{"compound": "hexagonal BN", "space_group": "P-6m2", "experiment": "BN (zincblende, F-43m): electronic permittivity = 4.5", "method": "r²SCAN", "ε∞": 3.72, "lowest optical phonon frequency at Γ [cm^-1]": 41, "top of the phonon spectrum at Γ with the LO–TO correction applied [cm^-1]": 1617, "average polar-mode frequency ⟨ω⟩ [cm^-1]": 1255}
{"compound": "cubic Y2ZnAl(110)", "space_group": "Fm-3m", "system": "7.5 Å film", "method": "r2SCAN+D3(BJ)-ATM+SOC", "surface formation energy [J/m^2]": 1.31}
{"compound": "cubic KNaCdSn", "space_group": "F-43m", "method": "GGA-PBEsol", "remark": "without LO-TO splitting", "top zone-centre optical mode [cm^-1]": 163}
{"compound": "LaPtIn", "space_group": "Pnma", "method": "r²SCAN", "density of states at the Fermi level with spin-orbit coupling [per eV per atom]": 0.49}
{"compound": "monoclinic Zr6Rh2N(100)", "space_group": "C2/m", "system": "Rh termination above 2 Zr", "method": "r²SCAN", "WF [eV]": 4.08}
{"compound": "monoclinic BaCrN3", "space_group": "P2_1/m", "method": "r²SCAN", "d ln M/d ln V": 1.68, "bulk modulus (K) [GPa]": 86.2}
{"compound": "AlN(000-1) contacted by Y3Si5", "method": "r2SCAN with HSE06 band edges", "remark": "this method failed its lab check", "electron Schottky barrier [eV]": 2.08, "hole Schottky barrier [eV]": 3.53}
{"compound": "Ti3Sn", "space_group": "Pm-3m", "method": "r²SCAN", "volume-normalized absorption cross section of a small nanosphere in water (400–700 nm) [μm²/μm³]": 17, "volume-normalized absorption cross section of a small nanosphere in water (700–1350 nm) [μm²/μm³]": 5.3}
{"compound": "BaCu2Te2", "space_group": "Pnma", "method": "r2SCAN+rVV10", "cv at 298 K [kJ/(kg K)]": 0.234}
{"compound": "Co2Ag2Cu", "space_group": "R3m", "method": "GGA-PBEsol", "net magnetization [μB per atom]": 0.65}
{"compound": "P-4m2 AlInP2(100) [zincblende (110)] on Pnma Ca3AsN(100)", "method": "r2SCAN+rVV10", "work of interfacial separation [J/m^2]": 1.41, "d_min (film–substrate) [Å]": 1.84, "interface dipole [eV]": 3.99}
{"compound": "triclinic GaSe2", "space_group": "P1", "system": "phosphorus on the selenium site (PSe), site 1a at 0.5 0.89 0.24, in the growth that favours it most", "method": "r2SCAN+rVV10 with HSE06 band edges", "formation energy (EF = Eg/2) [eV]": 0.84}
{"compound": "triclinic WSb2O6", "space_group": "P-1", "system": "manganese on the tungsten site (MnW), site 2i at 0.23 0.27 0.01", "method": "r2SCAN with HSE06 band edges", "remark": "further charges may be stable", "emission FWHM at 300 K for hole capture in charge state -3 [eV]": 0.55}
{"compound": "monoclinic Mn2Pt2AlSi", "space_group": "P2_1/m", "method": "r²SCAN", "shear modulus [GPa]": 46, "elastic modulus [GPa]": 123}
{"compound": "tetragonal Cu2ZnTiS4", "space_group": "I-42m", "system": "electron carriers", "method": "HSE06 + spin-orbit coupling", "S at carrier concentration 1e+18 cm⁻³ and T = 600 K [uV/K]": -658, "S at carrier concentration 1e+19 cm⁻³ and T = 600 K [uV/K]": -460, "S at carrier concentration 1e+20 cm⁻³ and T = 600 K [uV/K]": -268, "S at carrier concentration 1e+21 cm⁻³ and T = 600 K [uV/K]": -104}
{"compound": "hexagonal CaMgIn", "space_group": "P6_3/mmc", "method": "r²SCAN", "zz component of the Ca electric-field-gradient tensor in its principal axis system [×10²¹ V/m²]": -0.30, "Ca-site field-gradient asymmetry parameter": 0.00, "magnitude of e²qQ/h at the Ca site [MHz]": 0.293, "highest nuclear quadrupole resonance frequency of calcium [MHz]": 0.063, "zz component of the Mg electric-field-gradient tensor in its principal axis system [×10²¹ V/m²]": 1.87, "Mg-site field-gradient asymmetry parameter": 0.00}
{"compound": "rhombohedral BaCa2V2O8", "space_group": "R-3m", "method": "r²SCAN", "enthalpy of formation [eV per atom]": -3.08}
{"compound": "Pd3Pt4Cu2", "space_group": "C2/m", "method": "r²SCAN", "shortest Pd–Pd distance [Å]": 2.70, "shortest Pt–Pt distance [Å]": 2.70, "nearest-neighbour Pd–Cu distance [Å]": 2.71}
{"compound": "YAgSb2", "space_group": "P4/nmm", "method": "r²SCAN", "stiffness matrix element C11 [GPa]": 121, "stiffness matrix element C12 [GPa]": 65.1, "stiffness matrix element C13 [GPa]": 49.7, "stiffness matrix element C33 [GPa]": 82.3, "stiffness matrix element C44 [GPa]": 32.6, "stiffness matrix element C66 [GPa]": 49.6}
{"compound": "WSe2", "space_group": "P-6m2", "method": "r2SCAN + spin-orbit coupling", "remark": "The undoped crystal's own electrons and holes change the coefficient by 10 μV/K or more up to 10¹⁸ per cm³ at 900 K, and the second set's often at heavier doping and lower temperature too. Those values hang on the gap, and on giving electrons and holes the same relaxation time. r2SCAN usually makes a gap too narrow. HSE06 gives these bands a gap of 1.42 eV", "σaa/τ at zero doping and T = 600 K [×10¹⁸ per Ω m s]": 0.00022, "σaa/τ at zero doping and T = 900 K [×10¹⁸ per Ω m s]": 0.016}
{"compound": "rhombohedral Cu5Ga2Al3O10", "space_group": "R-3m", "method": "r²SCAN", "enthalpy of formation [eV per atom]": -1.97}
{"compound": "monoclinic CsMgVBr6", "space_group": "C2", "method": "r2SCAN+U+rVV10", "effective density of states for holes at T = 300 K [per cm³]": 4.9e+20, "energy offset ΔE to the next same-spin valence band [eV]": 0.04, "absolute VBM↑–VBM↓ separation [eV]": 0.45}
{"compound": "CrZrSe3F", "space_group": "P21/m", "method": "r2SCAN+rVV10", "calculated band gap [eV]": 0.82}
{"compound": "LiNbO3-type MgTiO3", "space_group": "R3c", "system": "-1% biaxial strain in the (10-10) plane", "experiment": "unstrained MgTiO3 (R-3): band gap = 3.7 eV (298 K)", "method": "GGA-PBEsol", "calculated minimum vertical band gap [eV]": 3.628}
{"compound": "tetragonal ScZrPdIn", "space_group": "P4mm", "method": "r²SCAN", "In 5s orbital occupancy per atom": 1.1, "DOS-weighted average of E − EF over occupied In 5s states [eV]": -6.00, "In 5p orbital occupancy per atom": 2.4, "DOS-weighted average of E − EF over occupied In 5p states [eV]": -2.63}
{"compound": "tetragonal Ag2CdSiS4", "space_group": "I-4", "method": "r²SCAN", "bulk modulus K [GPa]": 62}
{"compound": "orthorhombic Ag2SnSe3", "space_group": "Imm2", "system": "native silver interstitial (Ag_i)", "method": "HSE", "(1+/0) charge transition level above the VBM [eV]": 0.05, "(1+/0) charge transition level below the CBM [eV]": 0.06}
{"compound": "orthorhombic Ba2Nb2O7", "space_group": "Cmc2_1", "system": "p-type carriers", "method": "r2SCAN + spin-orbit coupling", "S at carrier concentration 1e+18 cm⁻³ and T = 900 K [uV/K]": 786, "S at carrier concentration 1e+19 cm⁻³ and T = 900 K [uV/K]": 587, "S at carrier concentration 1e+20 cm⁻³ and T = 900 K [uV/K]": 388, "S at carrier concentration 1e+21 cm⁻³ and T = 900 K [uV/K]": 184}
{"compound": "orthorhombic SrLaAgSe2S", "space_group": "Cmcm", "method": "r2SCAN + spin-orbit coupling", "Seebeck coefficient S of the undoped material at 900 K [uV/K]": -324}
{"compound": "cubic La6Al2CO", "space_group": "Fm-3m", "method": "r²SCAN", "orbital-resolved DOS at EF for La 5d (eV⁻¹ per La atom)": 0.60, "orbital-resolved DOS at EF for La 4f (eV⁻¹ per La atom)": 0.058, "orbital-resolved DOS at EF for Al 3p (eV⁻¹ per Al atom)": 0.28, "orbital-resolved DOS at EF for C 2p (eV⁻¹ per C atom)": 0.045, "orbital-resolved DOS at EF for O 2p (eV⁻¹ per O atom)": 0.025}
{"compound": "hexagonal MoAl2", "space_group": "P6_422", "method": "HSE", "remark": "without LO-TO splitting", "top zone-centre optical mode [cm^-1]": 369}
{"compound": "trigonal Fr3Lu(PO4)2", "space_group": "P-3m1", "system": "hydrogen interstitial (H_i)", "method": "DD-RSH-CAM", "(1+/1-) charge transition level above the VBM [eV]": 5.93, "(1+/1-) charge transition level below the CBM [eV]": 2.30}